First-principles data

| Crystal | Symmetry | Theory | Interband ε2 (0.5 eV) | Interband ε2 (0.75 eV) | Interband ε2 (1 eV) | Interband ε2 (1.25 eV) | Interband ε2 (1.5 eV) | Interband ε2 (2 eV) |
|---|---|---|---|---|---|---|---|---|
| Ba₂SbO₄ | #139 | r2SCAN meta-GGA | 0.00 | 0.00 | 0.00 | 0.00 | 0.00 | 0.00 |